First-principles data

| crystal | space group | method | result |
|---|---|---|---|
| TlCs2Sb2Cl9 | No. 164 | r2SCAN+rVV10 | unit-cell volume (14 atoms) 436.8 Å³ |
| Hf2SrBaO6 | No. 123 | DFT (r2SCAN) | unit cell volume 142.7 Å³; number of formula units Z 1 |
| Fe5Ga | C2/m | MACE-MPA-0 (machine-learned potential) | volume of the conventional unit cell 146.2 Å³; number of atoms in the cell 12 |
| AlPtMn | No. 194 | LAK | unit cell volume (6 atoms) 91.91 Å³ |
| thiospinel Co2FeS4 | - | MACE-MPA-0 (machine-learned potential) | unit cell volume 802.0 Å³; number of formula units Z 8 |
| spinel Zr3N4 | - | DFT (r2SCAN) | cell volume V 764.1 Å³; number of atoms in the cell 56; volume per atom 13.64 Å³ |
| In2BrCl | Amm2 | r2SCAN+rVV10 | conventional cell volume 237.9 Å³; number of formula units Z 2 |
| BeKB3N4 | No. 25 | DFT (r2SCAN) | cell volume (9 atoms) 121.6 Å³ |